DFT results

| Formula | Space group | Method | Remark | Result |
|---|---|---|---|---|
| BaCdTe2 (barium cadmium telluride) | I-4m2 | WC | - | unit cell volume 277.2 Å³; number of atoms in the cell 8; volume per atom 34.65 Å³ |
| Hf4N (hafnium nitride) | Pm-3m | GGA-PBEsol | - | unit cell volume 88.05 Å³; number of atoms in the cell 5 |
| Tl2Ga2SSe3 | P3m1 | LDA | - | unit cell volume 204.8 Å³; number of formula units Z 1 |
| LaYCu2Se4 | P3m1 | r²SCAN | - | unit cell volume 194.4 Å³; number of formula units Z 1 |
| intermetallic CrRh2Ni9 | P4/mmm | GGA-PBEsol | - | unit cell volume (12 atoms) 132.2 Å³; volume per atom 11.02 Å³ |
| MnO2 (manganese oxide) | P42nm | CHGNet 0.3.0 (machine-learned potential) | - | unit cell volume 58.68 Å³; number of atoms in the cell 6 |
| BaIrGe (barium iridium germanide) | P213 | r²SCAN+D3(BJ)-ATM | - | unit cell volume 305.3 Å³; number of atoms in the cell 12; volume per atom 25.44 Å³ |
| C2H5IN6PbS | P21/c | r²SCAN+rVV10 | - | unit cell volume (64 atoms) 867.2 Å³ |
| Ga3BN4 | Cm | r²SCAN | - | unit cell volume (Z = 2) 158.9 Å³ |
| TaNi4P2 | P42/mnm | r²SCAN+rVV10 | - | unit cell volume (Z = 2) 159.9 Å³ |
| SrP15 | P-1 | r²SCAN+rVV10 | - | unit cell volume (32 atoms) 677.8 Å³ |
| LaCu3Ge (lanthanum copper germanide) | Cm | BEEF-vdW | - | unit cell volume 183.9 Å³; number of atoms in the cell 10; volume per atom 18.39 Å³ |
| B2 RhAl | Pm-3m | HSE12 | - | unit cell volume 26.02 Å³; number of formula units Z 1; volume per atom 13.01 Å³ |
| BaHOCl | P63mc | PBEsol+D3(BJ) | - | unit cell volume 164.2 Å³; number of atoms in the cell 8 |
| intermetallic Mn2PtPd3Ni6 | Pmm2 | MACE-MPA-0 (machine-learned potential) | - | unit cell volume 155.8 Å³; number of formula units Z 1 |
| KBiF4 (potassium bismuth fluoride) | R-3m | GGA-PBEsol | - | unit cell volume (hexagonal axes, Z = 3) 305.9 Å³ |
| RaSr2PdO5 (radium strontium palladium oxide) | Immm | GGA-PBEsol | - | unit cell volume (Z = 2) 275.5 Å³; volume per atom 15.31 Å³ |
| TlBi2O2Cl5 | C2/m | HSE06+D3 | - | unit cell volume (Z = 4) 886.8 Å³ |
| CrTi5ZrN7 (chromium titanium zirconium nitride) | R3m | GGA-PBEsol | - | unit cell volume (hexagonal axes) 399.5 Å³; number of formula units Z 3 |
| ThSbTe2 | Amm2 | rev-vdW-DF2 | - | unit cell volume (Z = 4) 497.1 Å³; volume per atom 31.07 Å³ |
| intermetallic Mo2RuCo | P4/mmm | r²SCAN+rVV10 | - | unit cell volume (Z = 1) 54.37 Å³ |
| CuGaO2 | Cmc21 | rev-vdW-DF2 | - | unit cell volume (16 atoms) 193.9 Å³ |
| SrZrN2 (strontium zirconium nitride) | R-3m | r²SCAN+rVV10 | - | unit cell volume (hexagonal axes) 173.6 Å³; number of atoms in the cell 12; volume per atom 14.47 Å³ |
| CTe2 | R-3c | rVV10 | - | unit cell volume (hexagonal axes, Z = 24) 2403 Å³; volume per atom 33.37 Å³ |
| L11 PtCu | - | MACE-MPA-0 (machine-learned potential) | - | unit cell volume (hexagonal axes, Z = 3) 83.94 Å³ |
| Nb2CP | P3m1 | GGA-PBE | - | unit cell volume (Z = 1) 67.63 Å³ |
| 1T-Li2MnO2 | - | r²SCAN+U | - | unit cell volume 45.80 Å³; number of formula units Z 1 |
| NiSnF6 (nickel tin fluoride) | R-3 | HSEsol | - | unit cell volume (hexagonal axes, 24 atoms) 316.9 Å³ |
| CdSn9Sb2O24 | P2 | r²SCAN | - | unit cell volume 429.1 Å³; number of formula units Z 1; volume per atom 11.92 Å³ |
| V2PtC (vanadium platinum carbide) | P63/mmc | r²SCAN | - | unit cell volume (8 atoms) 93.68 Å³ |
| TiAlN2 (titanium aluminum nitride) | P3m1 | MACE-MPA-0 (machine-learned potential) | doubtful: it relaxed to a cell whose proportions differ from the given one's by over 8% | unit cell volume (4 atoms) 44.78 Å³; volume per atom 11.20 Å³ |
| Fr2Ga2P2O | C2/m | r²SCANh | - | unit cell volume 363.6 Å³; number of atoms in the cell 14 |